Calculated properties

YBCO6.5 (Ba4Y2Cu6O13) (space group Pmmm) was studied in r2SCAN, where its density at 300 K equals 6.18 g/cm³, its static bulk modulus equals 101 GPa, its bulk modulus at 0 K equals 98 GPa, its bulk modulus at 300 K equals 92 GPa, its heat capacity at constant pressure at 300 K equals 548 J/(mol K) and its specific heat at 300 K equals 0.416 J/(g K). Within r2SCAN, Sc4Pd2AuGa (space group R-3m) is found to have an energy above hull of 5 meV/atom, a cohesive energy of 4.66 eV/atom, a states at Fermi level of 0.62 per eV per atom, an unenhanced Sommerfeld coefficient of 11.60 mJ/(mol K²), a density of 7.38 g/cm³ and a formation energy with spin-orbit coupling of -0.845 eV/atom. Within r2SCAN, Ni3Ir (space group P63/mmc) is found to have an energy above hull of 54 meV/atom, a cohesive energy of 5.23 eV/atom, a states at Fermi level of 1.33 per eV per atom, an unenhanced Sommerfeld coefficient of 12.52 mJ/(mol K²), a density of 13.13 g/cm³ and a formation energy with spin-orbit coupling of 0.037 eV/atom. HfTiTaFe (space group Fmmm) was studied in PBEsol+DMFT, where its electronic heat capacity coefficient γ equals 19.488 mJ/(mol K²). Within r2SCAN, LaPtCu4 (space group P-6m2) is found to have an energy above hull of 46 meV/atom, a cohesive energy of 4.58 eV/atom, a states at Fermi level of 0.43 per eV per atom, an unenhanced Sommerfeld coefficient of 6.06 mJ/(mol K²), a density of 10.04 g/cm³ and a formation energy with spin-orbit coupling of -0.372 eV/atom. Within r2SCAN, ScCu4Zn (space group F-43m) is found to have an energy above hull of 0.0 meV/atom, a cohesive energy of 3.74 eV/atom, a states at Fermi level of 0.47 per eV per atom, an unenhanced Sommerfeld coefficient of 6.72 mJ/(mol K²) and a density of 7.47 g/cm³. Within PBEsol+DMFT, Co2Se (space group Cmcm) is found to have an electronic heat capacity coefficient γ of 18.429 mJ/(mol K²). LaCuAgSi2 (space group I-4m2) was studied in r2SCAN, where its energy above hull equals 35 meV/atom, its cohesive energy equals 4.52 eV/atom, its states at Fermi level equals 0.27 per eV per atom, its unenhanced Sommerfeld coefficient equals 3.15 mJ/(mol K²) and its density equals 6.60 g/cm³.